r2SCAN+rVV10 gives AgAl$_{5}$Te$_{8}$ (silver aluminum telluride) in P$\bar{4}$2m, tetragonal a net magnetic moment of 0.00 μB per atom.

r2SCAN+U predicts that Li$_{4}$CuP$_{6}$O$_{18}$ in P1, triclinic has a net magnetic moment of 0.03 μB per atom.

DFT-r2SCAN predicts that rock-salt yttrium monosulphide has a net magnetic moment of 0.00 μB per atom.

DFT-HSE06 gives Rb2VO3 in Cmcm (remark: the magnetic order is undecided) a net magnetic moment of 0.17 μB per atom.

DFT (LDA) gives the (110) surface of NbRu$_{2}$Fe intermetallic in P4/mmm, tetragonal (6.6 Å thick layer) a net magnetic moment of 0.79 μB per atom.

WC predicts that V$_{2}$MnFe intermetallic in Fm$\bar{3}$m, cubic (remark: doubtful) has a net magnetic moment of 0.22 μB per atom.

DFT-r2SCAN gives La4NiGa in P21/m a net magnetic moment of 0.00 μB per atom.

DFT-r2SCAN gives Sc$_{3}$MnFe$_{8}$ intermetallic in R3m, rhombohedral a net magnetic moment of 1.63 μB per atom.

DFT-r2SCAN gives LaMn$_{4}$As$_{12}$ (lanthanum manganese arsenide) in Im$\bar{3}$, cubic a net magnetic moment of 0.00 μB per atom.

r2SCAN+U predicts that FrCe$_{2}$Br$_{8}$ (francium cerium bromide) in P$\bar{1}$, triclinic has a net magnetic moment of 0.09 μB per atom.

DFT-r2SCAN predicts that Y$_{2}$NS in R3m, rhombohedral has a net magnetic moment of 0.17 μB per atom.

r2SCAN+rVV10 predicts that AlWO5 in P-1 has a net magnetic moment of 0.00 μB per atom.